{"formula": "rhombohedral Cl6In2TlTm", "sg": "R-3", "xc": "HSE06", "remark": "4f levels left out", "calculated band-gap energy [eV]": 3.6}
{"formula": "tetragonal Ba2IrNSb", "sg": "P4/mmm", "xc": "r²SCAN+rVV10", "electronic density of states at the Fermi level N(E_F) [per eV per atom]": 0.30}
{"formula": "monoclinic InO3Ta", "sg": "C2/m", "xc": "a calculation of effective masses (r²SCAN on HSE06's structure, without spin-orbit coupling)", "energy separation between the CBM and the opposite-spin conduction band edge [eV]": 0.00, "splitting between the lowest and next conduction bands at the conduction band minimum [eV]": 0.66, "closest approach in energy of the top valence band to the next lower band around the VBM [eV]": 0.21, "hole effective mass in the lightest direction [m_0]": 1.18, "largest principal effective mass of holes [m_0]": 6.68, "energy separation between the VBM and the opposite-spin valence band edge [eV]": 0.00}
{"formula": "trigonal CsPbSb", "sg": "P3m1", "xc": "r2SCAN", "cell volume per atom [Å3/atom]": 43}
{"formula": "monoclinic AsBiTe3", "sg": "Cm", "xc": "LDA", "direction-averaged hole mass m_h (harmonic mean) [m_0]": 0.182}
{"formula": "a-Zr24.7Al6.6Hf5.4La1.9O38N23.3", "xc": "r²SCAN+rVV10", "remark": "a learned potential made the glass", "mean Born effective charge (BEC) on aluminum atoms [e]": 2.89, "mean Born effective charge (BEC) on hafnium atoms [e]": 4.80, "mean Born effective charge (BEC) on lanthanum atoms [e]": 4.35, "mean Born effective charge (BEC) on nitrogen atoms [e]": -3.20, "mean Born effective charge (BEC) on oxygen atoms [e]": -2.65, "mean Born effective charge (BEC) on zirconium atoms [e]": 4.94}
{"formula": "tetragonal CuNiPtTa", "sg": "I-4m2", "case": "(100) surface plane, film thickness 3.8 Å", "xc": "GAM", "remark": "doubtful: it includes the strain energy of another functional's geometry", "surface formation energy [J/m2]": 2.3}
{"formula": "orthorhombic AsBa4P3Pt8", "sg": "C222", "xc": "r²SCAN+D3(BJ)", "electronic density of states near the Fermi level (within about 0.4 eV) [states/eV per atom]": 0.338, "ΔE_mix vs. I41/amd BaPt2P and I41/amd BaPt2As [meV per atom]": -4.017}
{"formula": "S substituting for C at the Mo(110)/4H-SiC(0001) interface", "case": "1.22×10¹⁴ atoms/cm²", "xc": "HSE06", "remark": "the cell has a built-in field; a lone dopant may differ; an idealized interface; the same calculation in r2SCAN failed its lab check on Si and Ge", "n-type Schottky barrier height [eV]": 1.70, "hole Schottky barrier height [eV]": 1.44}
{"formula": "tetragonal AgLa2", "sg": "P4/mmm", "xc": "r2SCAN", "shear modulus μ [GPa]": 16.9, "elastic modulus (E) [GPa]": 43.7, "Poisson's ratio (μ)": 0.29, "volumetric mass density [g/cm^3]": 6.91, "bulk modulus under hydrostatic loading [GPa]": 35.1, "universal elastic anisotropy index": 0.52}
{"formula": "orthorhombic PdSn6Sr", "sg": "Amm2", "xc": "r2SCAN", "Sr-4d N(E_F) per eV per Sr atom": 0.35, "Pd-4d N(E_F) per eV per Pd atom": 0.17, "Sn-5s N(E_F) per eV per Sn atom": 0.061, "Sn-5p N(E_F) per eV per Sn atom": 0.40}
{"formula": "rhombohedral CoGa2O6Ti", "sg": "R3", "xc": "r²SCAN+U", "antiferromagnetic ordering temperature [K]": 5.3, "mean-field transition temperature T_MF [K]": 6.7, "paramagnetic Curie–Weiss temperature [K]": -1.6, "spin-wave bandwidth [meV]": 1.4, "fastest spin-wave speed [km/s]": 0.49, "min. magnon speed [km/s]": 0.37}
{"formula": "monoclinic C7H7LiO4", "sg": "P21/c", "case": "point defect N(O), 4e site (0.24, 0.05, 0.25)", "xc": "r²SCAN+rVV10 with HSE06 band edges", "zero-phonon line (ZPL) for hole capture at q = -1 [eV]": 2.14, "d_FC (hole capture, initial charge state -1) [eV]": 0.96, "⟨ħω⟩ (h⁺ capture, initial q = -1) [meV]": 75, "S (Huang–Rhys, lower bound) for h⁺ capture at q = -1": 12.9, "classical barrier for nonradiative hole capture in charge state -1 [eV]": 0.36, "PL peak position for radiative hole capture by the -1 charge state [eV]": 1.17}
{"formula": "trigonal HgMg3Se3Te", "sg": "P3m1", "case": "-1.2% (11-20) biaxial strain", "xc": "HSE06", "lowest zone-centre optic mode frequency (negative when imaginary) [cm⁻¹]": 25.12}
{"formula": "tetragonal GeIn2Sr5", "sg": "I4/mcm", "xc": "r2SCAN", "avg. Bader vol. (Sr) [Å³]": 25.9, "avg. Bader vol. (In) [Å³]": 50.7, "avg. Bader vol. (Ge) [Å³]": 65.7}
{"formula": "Mo5Si3 contact to Si(111)", "xc": "r2SCAN", "specific interface energy γ_i [J/m2]": 1.43}
{"formula": "In5Bi2Te", "sg": "Cm", "xc": "r²SCAN+rVV10", "density of states at the Fermi level with spin-orbit coupling [per eV per atom]": 0.42}
{"formula": "orthorhombic AlAsB3Sb3", "sg": "Pmm2", "xc": "PBEsol", "electronic density of states near the Fermi level (within about 0.2 eV) [states/eV per atom]": 0.059, "G_H [GPa]": 61.76, "Hill-averaged Young's modulus [GPa]": 151.6, "Poisson's ratio (Voigt–Reuss–Hill average)": 0.228, "theoretical Vickers hardness (H_v, empirical model) [GPa]": 9.325, "longitudinal sound velocity v_l (polycrystalline) [km/s]": 5.699}
{"formula": "ScInO3", "sg": "R-3", "xc": "r2SCAN", "mean Sc on-site force constant [N/m]": 251, "mean In on-site force constant [N/m]": 262, "mean O on-site force constant [N/m]": 185}
{"formula": "orthorhombic AlAs3Ca3", "sg": "Pnma", "xc": "r²SCAN with spin–orbit coupling", "remark": "The undoped crystal's own electrons and holes change the coefficient by 10 μV/K or more up to 10¹⁸ per cm³ at 900 K, and the second set's often at heavier doping and lower temperature too. Those values hang on the gap, and on giving electrons and holes the same relaxation time. r2SCAN usually makes a gap too narrow. HSE06 gives these bands a gap of 1.26 eV", "undoped thermopower S at 600 K with relaxation time inversely proportional to the DOS [μV/K]": -612, "undoped thermopower S at 900 K with relaxation time inversely proportional to the DOS [μV/K]": -518}
{"formula": "V5Te4", "sg": "C2/m", "case": "(20-1) surface", "xc": "r2SCAN", "surface formation energy [J/m2]": 0.2}
{"formula": "rhombohedral CrF6Fe", "sg": "R-3", "xc": "r²SCAN+U", "Curie temperature [K]": 96, "mean-field transition temperature T_MF [K]": 137, "paramagnetic Curie–Weiss temperature [K]": -132, "spin-wave bandwidth [meV]": 24, "D_sw [meV Å²]": 140, "exchange stiffness constant A_ex [pJ/m]": 1.2}
{"formula": "β-Ga0.5Al1.5O3/β-Al1.25In0.25Ga0.5O3 interface, coherently strained to (001)-oriented β-Al1.25In0.25Ga0.5O3", "xc": "a dielectric-dependent hybrid with spin–orbit coupling", "remark": "this method failed a lab check: barrier for holes", "valence band step from β-Al1.25In0.25Ga0.5O3 to β-Ga0.5Al1.5O3 [eV]": -0.133}
{"formula": "tetragonal Co2InIr2ZnZr2", "sg": "P-4m2", "xc": "r2SCAN", "Zn 3d PDOS per atom integrated over occupied states": 10, "barycentre of the filled part of the Zn 3d band referenced to the Fermi energy [eV]": -6.83, "In 5s PDOS per atom integrated over occupied states": 1.1, "barycentre of the filled part of the In 5s band referenced to the Fermi energy [eV]": -6.78, "In 5p PDOS per atom integrated over occupied states": 2.5, "barycentre of the filled part of the In 5p band referenced to the Fermi energy [eV]": -3.38}